Q: What does r²SCAN give for Cu4Gd3Ge4 in Immm?
A: The unit cell volume (22 atoms) is 392.5 Å³ and the volume per atom is 17.84 Å³.

Q: What does PBEsol give for half-Heusler NiLuSb?
A: The unit cell volume (12 atoms) is 236.5 Å³.

Q: What does r²SCAN give for Au3Ir2 in R-3m?
A: The unit-cell volume (hexagonal axes) is 242.6 Å³, the number of formula units Z is 3 and the volume per atom is 16.17 Å³.

Task: estimate the PBE result for AlB3P4 in P-43m.
Answer: volume of the unit cell (8 atoms) 111.5 Å³ and volume per atom 13.94 Å³

Task: estimate the PBEsol result for Al3AgNiPt in P3m1.
Answer: volume of the unit cell 86.73 Å³ and number of atoms in the cell 6

Q: What does PBEsol give for GaAl2N3 in P3m1?
A: The unit cell volume is 64.76 Å³, the number of formula units Z is 1 and the volume per atom is 10.79 Å³.

Task: estimate the r2SCAN+U result for MnCs3O3 in P-1.
Answer: conventional cell volume 331.8 Å³ and number of formula units Z 2

Q: What does HSE06 give for VAlO3 in R-3?
A: The volume of the unit cell (hexagonal axes, Z = 6) is 278.1 Å³.

Q: What does r²SCAN give for Sn3Np in P4/mmm?
A: The unit cell volume (Z = 1) is 102.3 Å³ and the volume per atom is 25.57 Å³.

Q: What does PBEsol give for Co4ScLa3Ge2Si2 in I4mm (remark: doubtful: it relaxed to a cell whose proportions differ from the given one's by over 8%)?
A: The unit cell volume (Z = 2) is 442.9 Å³.

Q: What does r²SCAN give for Ga8N3As4Sb in P3m1?
A: The cell volume (16 atoms) is 303.6 Å³.

Q: What does r²SCAN give for ordered In0.5Ga0.5As in P4/mmm?
A: The cell volume (4 atoms) is 84.63 Å³.

Task: estimate the AM05 result for Mg2ZnAl in P63/mmc.
Answer: volume of the unit cell (Z = 2) 151.7 Å³

Task: estimate the r²SCAN result for Bi8In3Nb4WO28 in P1.
Answer: unit cell volume (Z = 1) 628.8 Å³ and volume per atom 14.29 Å³

Task: estimate the MACE-MPA-0 (machine-learned potential) result for ScNi4Pt in Cmmm.
Answer: cell volume (Z = 2) 166.2 Å³

Q: What does r²SCAN give for BaCdAsF in P4/nmm?
A: The volume of the conventional unit cell is 187.6 Å³ and the number of formula units Z is 2.

Q: What does r²SCAN give for BiZnCa2N in P4/mmm?
A: The cell volume V (5 atoms) is 103.0 Å³ and the volume per atom is 20.59 Å³.

Task: estimate the AM05 result for GaAg5Sr in I-4m2.
Answer: unit cell volume (Z = 2) 270.7 Å³

Q: What does r2SCAN+D4 give for muriate of potash in Cmcm?
A: The cell volume (8 atoms) is 305.4 Å³ and the volume per atom is 38.17 Å³.

Q: What does r²SCAN give for RhCuAl2 in C2/m?
A: The volume of the unit cell (8 atoms) is 108.5 Å³ and the volume per atom is 13.56 Å³.

Task: estimate the r²SCAN result for Si3C in R3m (remark: doubtful: the k-mesh, or the interpolation on it, may be too coarse).
Answer: cell volume V (hexagonal axes) 176.5 Å³, number of atoms in the cell 12 and volume per atom 14.71 Å³

Q: What does r²SCAN give for Ni4Mn4Li3Ge4 in R3m?
A: The unit cell volume (hexagonal axes, Z = 3) is 572.9 Å³.

Q: What does PET-OMat-S (machine-learned potential) give for Ag2Se2S in C2/m?
A: The unit cell volume is 484.9 Å³ and the number of formula units Z is 4.

Q: What does HSEsol give for Sn14Te13S in R3?
A: The cell volume V (hexagonal axes) is 2601 Å³ and the number of formula units Z is 3.